First-principles data

| formula | symmetry | case | method | remark | result |
|---|---|---|---|---|---|
| tetragonal LaCuBi2 | No. 129 | - | PET-OMat-S (machine-learned potential) | - | lowest zone-centre optic mode frequency (negative when imaginary) 11.87 cm⁻¹ |
| monoclinic CdP2O6 | No. 15 | at 300 K | r2SCAN | - | single-grain lattice thermal conductivity κl (a axis, 100 nm grain) 0.78 W m⁻¹ K⁻¹; lattice thermal conductivity along the c axis within a single 100 nm grain 0.83 W m⁻¹ K⁻¹ |
| rhombohedral Sc4Ag2GaAl | No. 166 | - | r2SCAN | - | color coordinate L* 74; CIE 1976 a* coordinate 0.00; CIELAB b* 5; CIE 1976 a,b chroma 5 |
| rhombohedral Bi3SbTe6 | No. 160 | - | HSE06 | - | net magnetization 0.00 Bohr magnetons per atom |
| monoclinic SrNbF7 | No. 11 | at 300 K | r2SCAN | - | phonon frequency below which 50% of the heat is carried 64 cm⁻¹; phonon frequency below which 90% of the heat is carried 462 cm⁻¹ |
| Ca4Mg[B4O6(OH)6](CO3)2 | C2/m | - | r²SCAN+rVV10 | - | average QTAIM atomic volume of Ca 11.9 Å³; average QTAIM atomic volume of Mg 4.5 Å³; average QTAIM atomic volume of H 2.3 Å³; average QTAIM atomic volume of B 1.1 Å³; average QTAIM atomic volume of C 2.9 Å³; average QTAIM atomic volume of O 13.6 Å³ |
| AlNbN2 | P63/mmc | (10-10) surface | r2SCAN | - | surface energy per unit area 2.48 J m-2 |
| orthorhombic Co6Ge2B | No. 38 | - | PBEsol | - | a-axis resistivity at room temperature 84 micro-ohm cm; resistivity ρb at room temperature 370 micro-ohm cm; resistivity parallel to c at room temperature 370 micro-ohm cm |
| Y3Fe2Ga3O12 garnet | - | - | HSE06 | - | computed Eg (direct) 4.06 eV |
| Sc4Ti2Ga3N3 | C2/c | - | r2SCAN | - | gallium 4p occupation number per atom 2.4; centroid of the occupied Ga 4p PDOS (EF = 0) -2.39 eV; nitrogen 2p occupation number per atom 4.2; centroid of the occupied N 2p PDOS (EF = 0) -4.56 eV |
| orthorhombic Cd3Zn2Se4Te | No. 44 | neutral Te-on-Cd antisite (next to 2 Se and 2 Te), 30-atom cell | LDA | doubtful: the moment doesn't fit the electron count, so bands are partly filled on this k-mesh | net μ_spin per cell 0.554 μ_B; highest spin moment of any atom 0.147 μ_B |
| Li2SnSe3 | Cc | Se vacancy, site 4a at 0.12 0.1 0.37, in the growth that favours it most | r²SCAN+rVV10 with HSE06 band edges | further charges may be stable | formation energy (charge +2, Fermi level at VBM) 0.30 eV; formation energy (charge +1, Fermi level at VBM) 0.45 eV; formation energy (charge 0, Fermi level at VBM) 0.89 eV |